DFT results

| Crystal | Space group | System | Theory | Remark | Result | experimental value |
|---|---|---|---|---|---|---|
| ordered SnSe0.2S0.8 | I4/mmm | - | r²SCAN+rVV10 | - | energy above the ground-state hull 88 meV/atom; cohesive energy E_c 3.66 eV per atom; electronic DOS g(E_F) 0.012 per eV per atom; bare Sommerfeld coefficient 0.06 mJ/(mol K²); ρ 5.38 g cm⁻³; ΔH_f (incl. SOC) -0.414 eV per atom | - |
| Ti3Mn2Ga | P4/mmm | - | DFT-r2SCAN | - | cohesive energy E_c 4.17 eV per atom; electronic DOS g(E_F) 0.45 per eV per atom; bare Sommerfeld coefficient 6.36 mJ/(mol K²); ρ 6.43 g cm⁻³ | - |
| amorphous As41Ge22S37 | - | - | r²SCAN+rVV10 | a learned potential made the glass | phonon contribution to the entropy at 300 K 4.05 k_B per atom; zero-point energy per atom 35.7 meV/atom | - |
| Sc2Pd2GaAl3 | Cm | - | DFT-r2SCAN | - | energy above the ground-state hull 18 meV/atom; cohesive energy E_c 4.54 eV per atom; electronic DOS g(E_F) 0.42 per eV per atom; bare Sommerfeld coefficient 7.84 mJ/(mol K²); ρ 5.50 g cm⁻³ | - |
| Ba5Ga2Sb | I4/mcm | - | DFT-r2SCAN | - | energy above the ground-state hull 0.0 meV/atom; cohesive energy E_c 2.97 eV per atom; electronic DOS g(E_F) 0.45 per eV per atom; bare Sommerfeld coefficient 8.40 mJ/(mol K²); ρ 4.84 g cm⁻³; ΔH_f (incl. SOC) -0.673 eV per atom | - |
| CeCmO4 | P4/mmm | - | r²SCAN, harmonic, at constant volume | - | lattice specific heat at 298 K in the harmonic approximation (r2SCAN) 2.49 k_B per atom | - |
| CoGa2Al6 | P-62m | - | PBEsol+DMFT | - | electronic specific heat coefficient C_el/T 6.291 mJ/(mol K²) | - |
| Tl2MnOsO6 | Fm-3m | - | r²SCAN+U | - | energy above the ground-state hull 81 meV/atom; electronic DOS g(E_F) 0.05 per eV per atom; bare Sommerfeld coefficient 1.2 mJ/(mol K²); ρ 9.34 g cm⁻³; ΔH_f (incl. SOC) -1.220 eV per atom | - |
| BaCaAuZn | Amm2 | - | DFT-r2SCAN | - | energy above the ground-state hull 62 meV/atom; cohesive energy E_c 2.74 eV per atom; electronic DOS g(E_F) 0.67 per eV per atom; bare Sommerfeld coefficient 6.32 mJ/(mol K²); ρ 5.97 g cm⁻³; ΔH_f (incl. SOC) -0.499 eV per atom | - |
| Mg5Zn3In3 | P1 | - | DFT-r2SCAN | - | energy above the ground-state hull 101 meV/atom; cohesive energy E_c 1.88 eV per atom; electronic DOS g(E_F) 0.34 per eV per atom; bare Sommerfeld coefficient 8.7 mJ/(mol K²); ρ 4.84 g cm⁻³ | - |
| Ta2Ru2RhCo3 | C2/m | - | PBEsol+DMFT | - | electronic specific heat coefficient C_el/T 28.328 mJ/(mol K²) | - |
| Y2Ni2Au | P4/mbm | - | DFT-r2SCAN | - | energy above the ground-state hull 60 meV/atom; cohesive energy E_c 4.74 eV per atom; electronic DOS g(E_F) 0.73 per eV per atom; bare Sommerfeld coefficient 8.55 mJ/(mol K²); ρ 8.70 g cm⁻³; ΔH_f (incl. SOC) -0.556 eV per atom | - |
| FrPdH2 | Cmcm | - | DFT-r2SCAN | - | energy above the ground-state hull 0.0 meV/atom; electronic DOS g(E_F) 0.15 per eV per atom; bare Sommerfeld coefficient 1.40 mJ/(mol K²); ρ 5.90 g cm⁻³; ΔH_f (incl. SOC) -0.297 eV per atom | - |
| Ni4CuAg | P-1 | - | PBEsol+DMFT | - | electronic specific heat coefficient C_el/T 95.28 mJ/(mol K²) | - |
| Sc2CrIr9 | P4/mmm | - | PBEsol+DMFT | - | electronic specific heat coefficient C_el/T 28.72 mJ/(mol K²) | - |
| ThFe5 | P6/mmm | - | DFT-r2SCAN | - | energy above the ground-state hull 17 meV/atom; cohesive energy E_c 4.86 eV per atom; electronic DOS g(E_F) 0.70 per eV per atom; bare Sommerfeld coefficient 9.96 mJ/(mol K²); ρ 9.27 g cm⁻³; ΔH_f (incl. SOC) -0.001 eV per atom | - |
| ordered Ta1.5Nb1.5Ir | Pmm2 | - | DFT-r2SCAN | - | energy above the ground-state hull 0.0 meV/atom; cohesive energy E_c 7.69 eV per atom; electronic DOS g(E_F) 0.41 per eV per atom; bare Sommerfeld coefficient 3.88 mJ/(mol K²); ρ 14.7 g cm⁻³; ΔH_f (incl. SOC) -0.536 eV per atom | - |
| cobalt dioxide (CoO2) | C2/m | - | r²SCAN+U | - | energy above the ground-state hull 151 meV/atom; electronic DOS g(E_F) 0.14 per eV per atom; bare Sommerfeld coefficient 0.99 mJ/(mol K²); ρ 5.63 g cm⁻³ | - |
| Tl3ThF7 | Cmcm | - | DFT-r2SCAN | - | entropy of lattice vibrations at 50 K 85 J/(mol K); entropy of lattice vibrations at 100 K 183 J/(mol K); entropy of lattice vibrations at 200 K 328 J/(mol K); entropy of lattice vibrations at 298 K 426 J/(mol K); entropy of lattice vibrations at 600 K 610 J/(mol K); entropy of lattice vibrations at 1000 K 749 J/(mol K) | - |
| Li4Y3BiSe8 | R-3m | - | DFT-r2SCAN | - | heat capacity at constant volume (50 K) 142 J/(mol K); heat capacity at constant volume (100 K) 286 J/(mol K); heat capacity at constant volume (200 K) 365 J/(mol K); heat capacity at constant volume (298 K) 382 J/(mol K); heat capacity at constant volume (600 K) 395 J/(mol K); heat capacity at constant volume (1000 K) 398 J/(mol K) | - |
| Lu3Pd4 | R-3 | - | DFT-r2SCAN | - | energy above the ground-state hull 0.0 meV/atom; cohesive energy E_c 5.17 eV per atom; electronic DOS g(E_F) 0.36 per eV per atom; bare Sommerfeld coefficient 5.95 mJ/(mol K²); ρ 11.69 g cm⁻³ | - |
| HgPt3O6 | Cmmm | - | r²SCAN, quasi-harmonic to first order, at constant pressure, with the electrons' part, if any | - | r2SCAN isobaric heat capacity at 300 K 188 J/(mol K) | - |
| SnAsS | P-1 | - | r²SCAN+rVV10, harmonic, at constant volume | - | lattice specific heat at 298 K in the harmonic approximation (r2SCAN) 69.6 J/(mol K) | - |
| V5Ir4Pt | P4/mmm | - | DFT-r2SCAN | - | energy above the ground-state hull 48 meV/atom; cohesive energy E_c 6.33 eV per atom; electronic DOS g(E_F) 0.96 per eV per atom; bare Sommerfeld coefficient 22.5 mJ/(mol K²); ρ 14.7 g cm⁻³; ΔH_f (incl. SOC) -0.572 eV per atom | - |
| Zr2RhB6 | Pbam | - | DFT-r2SCAN | - | energy above the ground-state hull 40 meV/atom; cohesive energy E_c 6.76 eV per atom; electronic DOS g(E_F) 0.21 per eV per atom; bare Sommerfeld coefficient 4.41 mJ/(mol K²); ρ 6.61 g cm⁻³ | - |
| LiFe6Ge6 | P6/mmm | - | DFT-r2SCAN | - | energy above the ground-state hull 0.0 meV/atom; cohesive energy E_c 4.16 eV per atom; electronic DOS g(E_F) 0.38 per eV per atom; bare Sommerfeld coefficient 11.7 mJ/(mol K²); ρ 7.30 g cm⁻³ | density = 7.21 g/cm³ (hexagonal, directly measured, not X-ray density) |
| β-silicon triboride (SiB3) | - | - | DFT-r2SCAN | - | 300 K volume 10.30 A^3/atom; theoretical density at a temperature of 300 K 2.44 g cm⁻³; static bulk modulus 162 GPa; bulk modulus B at 0 K 157 GPa; bulk modulus B at 300 K 157 GPa; C_p(300 K) 53.2 J/(mol K) | density = 2.52 g/cm³ (orthorhombic) |
| Sr3Cu2IrO9 | P-3m1 | - | DFT-r2SCAN | - | energy above the ground-state hull 52 meV/atom; cohesive energy E_c 4.79 eV per atom; electronic DOS g(E_F) 0.17 per eV per atom; bare Sommerfeld coefficient 6.1 mJ/(mol K²); ρ 6.81 g cm⁻³; ΔH_f (incl. SOC) -1.741 eV per atom | - |
| Cr2B3 | Cmcm | +3.6% shear strain between [100] and [001] | PBEsol+DMFT | - | electronic specific heat coefficient C_el/T 11.045 mJ/(mol K²) | - |
| K4P2O6·4H2O | Cc | - | DFT-r2SCAN | - | heat capacity at constant volume (50 K) 94 J/(mol K); heat capacity at constant volume (100 K) 194 J/(mol K); heat capacity at constant volume (200 K) 293 J/(mol K); heat capacity at constant volume (298 K) 353 J/(mol K); heat capacity at constant volume (600 K) 454 J/(mol K); heat capacity at constant volume (1000 K) 509 J/(mol K) | - |
| AgSbTeSe | Cm | - | r²SCAN+rVV10 | - | energy above the ground-state hull 80 meV/atom; cohesive energy E_c 2.89 eV per atom; electronic DOS g(E_F) 0.018 per eV per atom; bare Sommerfeld coefficient 0.16 mJ/(mol K²); ρ 6.64 g cm⁻³; ΔH_f (incl. SOC) -0.095 eV per atom | - |
| TiHg | P4/mmm | (110) facet, 12.7 Å film | PBEsol+DMFT | - | electronic specific heat coefficient C_el/T 14.480 mJ/(mol K²) | - |